Simulation summary

| Compound | Space group | Case | Functional | Result |
|---|---|---|---|---|
| ordered Mg0.5Zn0.5Te | I-42d, #122 | temperature: 300, carriers: electrons, doping: 19 | r2SCAN | mobility of electrons at 300 K by AMSET along the second-best axis 320 cm²/(V s); conductivity with 10¹⁹ electrons per cm³ at 300 K by AMSET 450 S/cm; electrons' deformation potential 5.5 eV; electronic permittivity, as AMSET was given it 6.2 |
| SnGe2O6 | P-31m, #162 | temperature: 300, carriers: electrons, doping: 19 | r2SCAN | mobility of electrons at 300 K by AMSET along the second-best axis 341 cm²/(V s); share of polar phonons in the pure crystal's scattering of electrons at 300 K 93 %; rate at which polar phonons scatter electrons in the pure crystal at 300 K 20.2 per ps; mobility with 10¹⁹ electrons per cm³ at 300 K by AMSET 199 cm²/(V s); conductivity with 10¹⁹ electrons per cm³ at 300 K by AMSET 318 S/cm; peak figure of merit with electrons at 300 K for an assumed lattice 0.10 |
| AuAlTe2 | Ibam, #72 | temperature: 300, carriers: electrons, doping: 19 | r2SCAN | mobility of electrons at 300 K by AMSET along the second-best axis 788 cm²/(V s); share of polar phonons in the pure crystal's scattering of electrons at 300 K 99 %; mobility with 10¹⁹ electrons per cm³ at 300 K by AMSET 270 cm²/(V s); conductivity with 10¹⁹ electrons per cm³ at 300 K by AMSET 432 S/cm; peak figure of merit with electrons at 300 K for an assumed lattice 0.29; electrons' deformation potential 0.7 eV |